Within r²SCAN, ordered Sn0.375Si0.125Ge0.5 (No. 38) (+1% biaxial strain in the (100) plane) is found to have an average volume per atom of 27.3 A^3/atom. ZrGe2O6 (No. 162) was studied in OFR2, where its average volume per atom equals 10.5 A^3/atom. Within r²SCAN, Ta21Au2C7S28 (No. 146) is found to have an average volume per atom of 19.9 A^3/atom. Within MS-PBEl, LuHOS (P21/m) is found to have an average volume per atom of 14.8 A^3/atom.